DFT results

We ran Boltzmann equation in the hybrid HSE06 on manganese gallium sulfide in #82 (remark: without scattering by spins) and found that its highest-to-lowest directional ratio of lattice thermal conductivity κ_l at 300 K obtained by solving the BTE with HSE06 is 1.44, its smallest eigenvalue of κ_lat (HSE06, phonon BTE, T = 300 K) is 10.26 W/(m·K) and its average lattice thermal conductivity at 300 K (HSE06) is 11.76 W/(m·K).